Calculated properties

AgTaW2 (Cmm2) by DFT (PBEsol) -> lowest optical-branch frequency at the BZ center (negative for an imaginary mode) 18.64 cm⁻¹
rhombohedral SnPbSe2 (R-3m), -3.6% biaxial strain in the (10-10) plane by DFT (PBE) -> lowest optical-branch frequency at the BZ center (negative for an imaginary mode) -32.44 cm⁻¹
trigonal Au2PdIn (P3m1) by PET-OMAD-S (machine-learned potential) -> lowest optical-branch frequency at the BZ center (negative for an imaginary mode) 60.45 cm⁻¹
rhombohedral CuInTe2 (R-3m) by DFT (PBEsol) -> lowest optical-branch frequency at the BZ center (negative for an imaginary mode) 55.46 cm⁻¹
fluoroperovskite CsCaF3, at 2 GPa by DFT (PBEsol) -> lowest optical-branch frequency at the BZ center (negative for an imaginary mode) 95.70 cm⁻¹, directionally averaged lattice thermal conductivity κL at room temperature 2.517 W/m·K, isotopically pure lattice thermal conductivity κ_pure at room temperature, averaged over x, y and z 2.528 W/m·K
fluorite CdF2 (Fm-3m) by PET-OMat-S (machine-learned potential) -> lowest optical-branch frequency at the BZ center (negative for an imaginary mode) 197.2 cm⁻¹
D022 TiAl3, +1.6% uniaxial strain along [001] by EAM (force field) (remark: doubtful: it relaxed to a cell whose proportions differ from the given one's by over 8%) -> lowest optical-branch frequency at the BZ center (negative for an imaginary mode) 217.2 cm⁻¹
rhombohedral CsO3Cl (R3m) by DFT (PBEsol) -> lowest optical-branch frequency at the BZ center (negative for an imaginary mode) 70.96 cm⁻¹
hcp Re (P63/mmc), +2.4% biaxial strain in the (0001) plane by PET-MAD-S 1.6 (machine-learned potential) -> lowest optical-branch frequency at the BZ center (negative for an imaginary mode) 112.3 cm⁻¹
orthorhombic FeS2, at 10 GPa by DFT (PBEsol) -> lowest optical-branch frequency at the BZ center (negative for an imaginary mode) 217.7 cm⁻¹, directionally averaged lattice thermal conductivity κL at room temperature 96.79 W/m·K, isotopically pure lattice thermal conductivity κ_pure at room temperature, averaged over x, y and z 106.1 W/m·K; vs measured: FeS2 (pyrite, Pa-3) at ambient pressure: thermal conductivity = 37.9 W/(m K) (273 K)
trigonal GaAl2NP2 (P3m1), -2.25% biaxial strain in the (0001) plane by DFT (PBEsol) -> lowest optical-branch frequency at the BZ center (negative for an imaginary mode) 77.34 cm⁻¹
tetragonal InYAl2N4 (P-42m) by DFT (PBE) -> lowest optical-branch frequency at the BZ center (negative for an imaginary mode) 134.4 cm⁻¹, one-third of the trace of the high-frequency dielectric tensor 6.329, mean long-wavelength refractive index 2.516